Formula & Symmetry & Theory & Remark & Result & experiment \\
\hline
Sb2TeS2 & #160 & r2SCAN+SOC & The undoped crystal's own electrons and holes change the coefficient by 10 μV/K or more up to 10¹⁸ per cm³ at 600 K and up to 10¹⁹ at 900 K, and the second set's often at heavier doping and lower temperature too. Those values hang on the gap, and on giving electrons and holes the same relaxation time. r2SCAN usually makes a gap too narrow. HSE06 gives these bands a gap of 0.70 eV & undoped Seebeck coefficient (c, 300 K) 503 μV/K; undoped Seebeck coefficient (c, 600 K) 364 μV/K; undoped Seebeck coefficient (c, 900 K) 313 μV/K & - \\
a-SiO2/largely crystalline HfO2 stack with a dipole layer of 50% La/50% Ra oxide & - & r2SCAN & a learned potential made the glass & threshold shift -1.103 V; added thickness 3.382 Å; energy per cation from its crystalline oxide -0.840 eV & - \\
Ca3Pd3Au & Cmcm & r2SCAN & - & interband ε2 (0.5 eV) 52; interband ε2 (0.75 eV) 33; interband ε2 (1 eV) 37; interband ε2 (1.25 eV) 20; interband ε2 (1.5 eV) 16; interband ε2 (2 eV) 12 & - \\
HP2-silicon disulfide & - & r2SCAN & - & energy above hull 18 meV/atom; cohesive energy 4.27 eV/atom; density 2.24 g/cm³ & SiS2 (Ibam): cohesive energy = 4.21 eV per atom (heats of formation); SiS2 (orthorhombic, Ibam): density = 2.02 g/cm³ \\